Computed values

| formula | symmetry | system | functional | remark | result | experiment |
|---|---|---|---|---|---|---|
| AlAu₄LaZn₂ | R-3m, no. 166 | - | DFT (r2SCAN) | - | permittivity at 633 nm (ε1) -10; permittivity at 633 nm (ε2) 21 | - |
| AgAuPt | C2/m, no. 12 | - | DFT (r2SCAN) | - | states at Fermi level with spin-orbit coupling 0.39 per eV per atom | - |
| YCuW2O8 | P-1 | - | r²SCAN shifted to the HSE06 gap | - | refractive index at long wavelengths 2.23; electronic permittivity 4.97; refractive index at 589 nm 2.38; birefringence at long wavelengths 0.297; birefringence at 589 nm 0.429; onset of direct absorption at 1 per μm 2.59 eV | - |
| Mn₅O₁₃Sr₅ | P4/m, no. 83 | at 300 K | r²SCAN+U | - | frequency below which heat is carried (50%) 69 cm-1; frequency below which heat is carried (90%) 263 cm-1 | - |
| Ca₂HfO₄ | Pbam, no. 55 | interstitial H | DD-RSH-CAM | - | transition level above valence band (+1/-1) 4.64 eV; transition level below conduction band (+1/-1) 2.35 eV | - |
| KAuAl2O4 | P-6m2 | 1 + 1 superlattice | MACE-MPA-0 (machine-learned potential) | - | formation energy -2.1 eV per atom | - |
| In₂Te | P-3m1, no. 164 | - | DFT (PBEsol) | - | lowest optical phonon at the zone centre (negative if imaginary) 78.50 cm⁻¹ | - |
| AlIrTiV | F-43m, no. 216 | - | DFT (r2SCAN) | - | bulk over shear modulus 1.61; longitudinal sound speed 6.23 km/s; transverse sound speed 3.63 km/s; mean sound speed 4.03 km/s; Debye temperature 491 K; minimum lattice thermal conductivity 1.3 W/(m K) | - |
| langbeinite-type Ba₂O₁₂Si₃Zr₂ | - | - | DD-RSH-CAM with spin-orbit coupling | - | calculated excess of the least direct gap over the band gap by DD-RSH-CAM 0.01 eV | - |
| Cu₆Ti₂W | P6/mmm, no. 191 | at 4.5 GPa | PBEsol+DMFT | - | largest lasting moment of a d shell in the paramagnet 0.113 μB; largest instantaneous moment of a d shell 1.658 μB; mass enhancement of the quasiparticles 1.116 | - |
| SSeSi | P2₁/c, no. 14 | substitutional N impurity at the Se site | r²SCAN+rVV10 with HSE06 band edges | further charges may be stable | zero phonon line (electron capture at charge 0) 2.60 eV; relaxation energy (electron capture at charge 0) 0.51 eV; mean phonon energy (electron capture at charge 0) 64 meV; lower bound on the Huang Rhys factor (electron capture at charge 0) 8.0; classical barrier to nonradiative capture (electron capture at charge 0) 2.13 eV; emission peak if radiative (electron capture at charge 0) 2.09 eV | - |
| BiNiO3 | R3 | - | r²SCAN+U | - | density 8.51 g/cm³; energy above competing phases 37 meV/atom | - |
| CuF₆Sn | P-1, no. 2 | - | DFT (r2SCAN) | - | elastic constant (C45) -5.1 GPa; elastic constant (C46) 1.5 GPa; elastic constant (C56) 14.5 GPa | - |
| alpha-O₂Sb | - | - | DFT (PBE) | - | formation energy -1.3 eV per atom | formation enthalpy = -907.5 kJ/mol for Sb2O4 (cervantite, 298.15 K) |
| ordered AgInTe₀.₅S₁.₅ | C2, no. 5 | - | HSE06+SOC | - | undoped Seebeck coefficient (best conducting, 900 K) -600 μV/K; undoped Seebeck coefficient (second, 900 K) -607 μV/K; undoped Seebeck coefficient (third, 900 K) -583 μV/K | - |
| cubic Br₄Ti | - | - | r²SCANh | - | calculated band gap 3.8 eV | - |